DFT results

Sr2NbRuO6 (No. 87)
functional: PBE
net magnetic moment: 0.98 μB per formula unit

TaVO5 (No. 85)
functional: r²SCAN
magnetic moment per formula unit: 0.00 μB

Be5SiB2C (No. 119)
functional: r²SCAN
net moment per formula unit: 0.00 μB

In2BiTe (No. 123)
functional: r²SCAN+rVV10
net magnetic moment: 0.00 μB per formula unit

V3Mo3Ni2 (No. 155)
functional: optB88-vdW
remark: another spin order may be lower
magnetic moment: 0.77 μB per formula unit

AgBi5Te2 (No. 160)
functional: r²SCAN+rVV10
magnetic moment per formula unit: 0.00 μB

VRh (No. 221)
functional: optPBE-vdW
total magnetic moment per formula unit: 1.68 Bohr magnetons

AgGe2SbTe4 (Pm)
functional: r²SCAN
total magnetic moment: 0.00 μB/formula unit

Rb5As2Br2 (No. 12)
functional: r²SCAN+rVV10
magnetic moment: 0.00 μB/formula unit

LiFeAs (No. 119)
functional: r²SCAN
magnetic moment: 0.00 μB per formula unit

KPdPtZn3 (No. 187)
functional: r²SCAN
magnetic moment per formula unit: 0.00 μB

Sr3Co2O6 (Ccce)
functional: r²SCAN+U
magnetic moment: 0.00 μB/formula unit

SrSiN2 (No. 14)
functional: r²SCAN+rVV10
total spin moment: 0.00 μB/formula unit

FeCuGe (No. 63)
functional: r²SCAN
magnetic moment: 0.00 μB/formula unit

Eu2O2S (No. 164)
functional: OFR2
total magnetic moment: 12.00 μB/formula unit

CrBiTe2 (No. 166)
functional: optPBE-vdW
magnetic moment per formula unit: 0.00 μB

Ta2Re2Se5Te3 (No. 156)
functional: LDA
magnetic moment: 0.00 μB per formula unit

SiAs2Te4 (No. 166)
functional: rev-vdW-DF2
magnetic moment: 0.00 μB per formula unit

NaSnIBr2 (No. 9)
functional: r²SCAN+rVV10
total spin moment per formula unit: 0.00 μB

PbGaF7 (No. 152)
functional: r²SCAN
magnetic moment per formula unit: 0.00 μB

Cs2NaCeF6 (No. 225)
functional: r²SCAN+U
remark: the magnetic order is undecided
net magnetic moment: 1.0 μB/formula unit

half-Heusler LuNiSb (No. 216)
functional: r²SCAN
total magnetic moment per formula unit: 0.00 Bohr magnetons

TiNbS4 (P63/mmc)
functional: r²SCAN+rVV10
net magnetic moment: 0.00 μB/formula unit

Ag3CrO4F (P-43m)
functional: r²SCAN
magnetic moment: 0.00 μB/formula unit

TaAgCo4 (No. 216)
functional: optB86b-vdW
remark: another spin order may be lower
total magnetic moment: 2.86 μB per formula unit

VGeO4 (Pmmm)
functional: r²SCAN
magnetic moment: 1.00 μB/formula unit

Tm2CdPb3 (No. 65)
functional: r²SCAN
remark: 4f moments left out
total magnetic moment per formula unit: 0.00 μB

Ta5Os3B4 (No. 47)
functional: PBE
total magnetic moment per formula unit: 0.00 μB

ε-Fe3N
functional: WC
total spin moment: 5.53 μB per formula unit

GdAuTe2 (No. 113)
functional: r²SCAN
remark: the magnetic order is undecided
total spin moment per formula unit: 0.00 μB

GdTiO3 (No. 62)
functional: PBEsol
remark: doubtful
total magnetic moment per formula unit: 6.02 μB

NiSc2O5 (No. 135)
functional: r²SCAN+U
total spin moment per formula unit: 0.00 μB